{"formula": "Mn-Fe-Pt-Ni compound Mn3FePt5Ni7", "sg": "P2", "xc": "PBEsol", "remark": "another spin order may be lower", "magnetic moment [μB/formula unit]": 18.56}
{"formula": "Br4 I2 Rb2 V1", "sg": "C2/m", "xc": "HSE06", "remark": "doubtful: the cell isn't fully relaxed; another spin order may be lower", "net moment [μB/formula unit]": 1.00}
{"formula": "ZrGaSb (zirconium gallium antimonide)", "sg": "Cmcm", "xc": "r2SCAN", "total magnetic moment per formula unit [μB]": 0.00}
{"formula": "CdTeO4", "sg": "Pbcn", "xc": "r2SCAN", "M_tot [μB per formula unit]": 0.00}
{"formula": "CaAuGaO4 (calcium gold gallium oxide)", "sg": "P21/c", "xc": "r2SCAN", "net moment [μB/formula unit]": 0.00}
{"formula": "Y3Mg3CuSi2 (yttrium magnesium copper silicide)", "sg": "P-62m", "xc": "r2SCAN", "M_tot [μB per formula unit]": 0.00}
{"formula": "Co-Ag-Al compound CoAg2Al2", "sg": "R3m", "xc": "LDA", "remark": "another spin order may be lower", "net magnetic moment [μB per formula unit]": 1.25}
{"formula": "Li-Nd-Pb compound LiNdPb6", "sg": "P4/mmm", "xc": "r2SCAN", "remark": "4f moments left out", "total magnetic moment per formula unit [Bohr magnetons]": 0.00}